Computed values

tetragonal Ta4MnP (space group P4/mcc, tetragonal) by DFT (PBEsol) → theoretical band gap 0.0 eV
KCu2VSe4 (space group Ama2) by HSE06 hybrid DFT → theoretical band gap 1.8 eV
rhombohedral Li2NaInCl6 (space group R3, rhombohedral), biaxial ε_∥ = -1.6%, (10-10) plane by CAM-B3LYP → theoretical band gap 8.1 eV
triclinic C17H17BrO4 (space group P-1, triclinic) by HSE06 hybrid DFT → theoretical band gap 4.2 eV